Simulation summary

formula; space group; system; theory; result
CuHgInTe3; No. 8; at T = 300 K; r²SCAN+rVV10; "frequency below which heat is carried in 100 nm grains (50%) 34 cm-1; frequency below which heat is carried in 100 nm grains (90%) 77 cm-1"
IrOF2; No. 29; -; DFT-HSE06; "sizes of the largest moments within atomic spheres (Ir) 0.44 μB; sizes of the largest moments within atomic spheres (O) 0.21 μB"
Ge7Si9; No. 6; gallium substitutional on germanium (Ga_Ge), site at 0.63 0 0.63, multiplicity 1, Wyckoff letter a; DFT-HSE06; "transition level above valence band (0/-1) 0.02 eV; transition level below conduction band (0/-1) 0.97 eV"
Ba3Si5; No. 63; -; DFT-r2SCAN; "unscreened plasma energy of free electrons 2.21 eV; least unscreened plasma energy over polarisations 2.07 eV; lowest plasmon 11.56 eV; sunlight absorbed by an opaque piece 61 %; daylight through a 10 nm film 41 %; width of hyperbolic range 0.00 eV"
Zn3BeS4; No. 215; at T = 600 K; DFT-r2SCAN; "frequency below which heat is carried in 100 nm grains (50%) 74 cm-1; frequency below which heat is carried in 100 nm grains (90%) 125 cm-1"
TiRhZn; No. 164; -; DFT-HSE06; density of states within about 0.2 eV of the Fermi level 0.353 states/eV per atom
HgZn4SSe4; R3m; -; DFT-r2SCAN; "lowest optical phonon at the zone centre (negative if imaginary) 21.84 cm⁻¹; lattice thermal conductivity along the c axis at 300 K 0.611 W/(m K)"
Ti2Rh; No. 139; Rh(3d5/2) photoemission peak; DFT-HSE06; binding energy from the Fermi level 305.85 eV